First-principles data

Zn3(AsO4)2 in P21/c by hybrid DFT (HSE06) => unit cell volume 351.3 Å³, number of formula units Z 2, volume per atom 13.51 Å³
Hf₄TaSe₈Te₂ in P3m1 by r2SCAN+rVV10 => unit cell volume (Z = 1) 384.9 Å³
InAl3Sb4 in P3m1 by DFT (r2SCAN) => unit cell volume 246.5 Å³, number of formula units Z 1
CuHgTeI in Pmma by HSE06+D3 => unit cell volume 478.6 Å³, number of atoms in the cell 16
Al₅P₂AsN₂ in I4̄m2 by hybrid DFT (HSE06) => unit cell volume (Z = 2) 320.0 Å³
Mg₈Cd₁₆Zn₇PdO₃₂ in C2/m by r2SCANh => unit cell volume (Z = 2) 1443 Å³
InAlP2 in I-42d by DFT (PBE) => unit cell volume 373.9 Å³, number of formula units Z 4
NaLaZr₂O₆ in Pmma by DFT (r2SCAN) => unit cell volume (Z = 2) 269.5 Å³
CaCoTe₂O₈ in Cmmm by r2SCAN+U => unit cell volume (24 atoms) 294.5 Å³
anti-ThCr2Si2-type Gd₂BiO₂ by DFT (r2SCAN) => unit cell volume (10 atoms) 208.4 Å³, volume per atom 20.84 Å³
C6H6S4 in P21 by rVV10 => unit cell volume (32 atoms) 404.5 Å³, volume per atom 12.64 Å³
Na₆HgTe₄ in Imm2 by r2SCAN+rVV10 => unit cell volume 656.5 Å³, number of atoms in the cell 22, volume per atom 29.84 Å³
Sr₂PtPd in Fm3̄m by OFR2 => unit cell volume 388.4 Å³, number of atoms in the cell 16
C15 LuFe2 in Fd-3m by r2SCAN0 => unit cell volume (Z = 8) 419.3 Å³
Ti2Ru4Ni2B in I4/mmm by MACE-MPA-0 (machine-learned potential) => unit cell volume 232.2 Å³, number of formula units Z 2
KLaF4 in P4/mmm by DFT (r2SCAN) => unit cell volume 102.7 Å³, number of formula units Z 1
Hg4Se3S in P-1 by PET-MAD-S 1.6+D3(BJ) (machine-learned potential) => unit cell volume 427.0 Å³, number of atoms in the cell 16, volume per atom 26.69 Å³
RhCuAl₂ in Fm3̄m by WC => unit cell volume (16 atoms) 209.9 Å³, volume per atom 13.12 Å³
BaK2HfSe3S in P1 by BEEF-vdW => unit cell volume 277.7 Å³, number of atoms in the cell 8, volume per atom 34.72 Å³
ScAl₅N₆ in P3m1 by DFT-LDA => unit cell volume (Z = 1) 129.6 Å³
ErCoAg in Imma by DFT (PBEsol) => unit cell volume (Z = 4) 207.7 Å³
Nb8C7 in P4332 by DFT (r2SCAN) => unit cell volume 723.0 Å³, number of formula units Z 4
dhcp lanthanum by r2SCAN+D4 => unit cell volume (4 atoms) 146.8 Å³
GaB in P1̄ by DFT (r2SCAN) => unit cell volume (Z = 36) 975.6 Å³